First-principles data

Crystal & Space group & System & Theory & Remark & Result & expt. \\
\hline
bulk 2H-WS2 & P63/mmc & interstitial Mn (Mn_{i}) diffusion, neutral charge state, unpaired electrons: 3 & HSE06 & In r2SCAN, at the highest saddle, 1.0 electrons are in levels that lie above the host's conduction edge or under 0.15 eV below it, so they may be the host's, and the defect may not hold this charge there & 2D migration barrier in the (0 0 1) plane 0.36 eV & - \\
monoclinic ZrO2 & - & interstitial Ar (Ar_{i}) diffusion, neutral charge state & HSE06 & this method missed its lab check & migration energy barrier Em within the (1 0 0) plane 2.25 eV & - \\
4H-SiC & - & interstitial Pt (Pt_{i}) diffusion, neutral charge state & CCSD(T) embedded in RPA+ & this method missed its lab check & migration energy barrier Em within the (0 0 1) plane 0.86 eV & - \\
zincblende InP & - & interstitial vanadium diffusion, 2+ charge state, unpaired electrons: 3 & RPA+ on HSE06's orbitals & - & Em (3D) 0.93 eV & - \\
diamond-cubic Ge & Fd-3m & interstitial Sn (Sn_{i}) diffusion, neutral charge state & HSE06 & The lowest form's or the saddle's largest moves, in the smaller cell and then in HSE06, add up to over 0.8 Å, so HSE06's value is less sure & Em (3D) 1.04 eV & - \\
wurtzite-kesterite Cu2ZnSiS4 & - & Cu diffusion via vacancies, ion charge: 1, path: the easiest & HSE06 on a learned potential's paths & - & Em 0.78 eV & - \\
cubic Fe3Ge & Pm-3m & Fe diffusion via vacancies, path: the easiest & r²SCAN on a learned potential's paths & - & Em 1.11 eV & - \\
wurtzite BeO & - & interstitial F (F_{i}) diffusion, 1+ charge state & HSE06 & At the highest saddle the closed shell isn't the lowest electronic state; this method missed its lab check & Em (3D) 2.88 eV & - \\
NaBr & - & Na migration by the vacancy mechanism, rock-salt, charge -1 & HSE06 & - & migration barrier for a nearest-neighbor hop of 4.21 Å 0.57 eV & - \\
fluorite-type CaF2 & - & interstitial O (O_{i}) diffusion, 2- charge state & RPA+ on HSE06's orbitals & In r2SCAN a form with the displaced host atom further from the guest, or the host further rearranged, lies up to 0.1 eV below the lowest compact form; this method missed its lab check & Em (3D) 1.54 eV & - \\
zincblende BN & - & interstitial Ca (Ca_{i}) diffusion, 2+ charge state & CCSD(T) embedded in RPA+ & In r2SCAN a form with the displaced host atom further from the guest, or the host further rearranged, lies up to 0.3 eV below the lowest compact form; this method missed its lab check & Em (3D) 2.17 eV & - \\
fcc Cu & Fm-3m & vacancy-assisted diffusion of substitutional In on Cu sites & r2SCAN & - & Em (3D) 0.85 eV; highest transition-state energy among solute hops 0.43 eV; activation energy of the diffusion coefficient 1.69 eV; vacancy formation energy (Evf) 1.18 eV; E_bind of the vacancy-impurity complex (attractive if > 0) 0.34 eV & Cu (phase not stated): activation energy of diffusion = 46.9 kcal/mol, or 2.03 eV (for In, 1071 to 1354 K, tracer) \\
Al2O3 & - & O migration by the vacancy mechanism, corundum, charge +2 & RPA+ on HSE06's orbitals & not checked against measurements & hopping barrier ΔEm for the second-shortest site-to-site jump (2.62 Å) 1.97 eV & - \\
α-quartz SiO2 & - & interstitial B (B_{i}) diffusion, 3+ charge state & CCSD(T) embedded in RPA+ & this method missed its lab check & migration energy barrier in the [0 0 1] direction 0.74 eV & - \\
InGaZnO4 & - & Si migration by the interstitial mechanism, ordered crystalline, charge +4 & CCSD(T) embedded in RPA+ & In r2SCAN a form with the displaced host atom further from the guest, or the host further rearranged, lies up to 0.4 eV below the lowest compact form; this method missed its lab check & migration energy barrier in the [0 1 0] direction 1.93 eV & - \\
rocksalt ZrN & Fm-3m & vacancy-assisted diffusion of substitutional Cu on Zr sites & r2SCAN & - & Em (3D) 3.10 eV; highest transition-state energy among solute hops 3.10 eV & - \\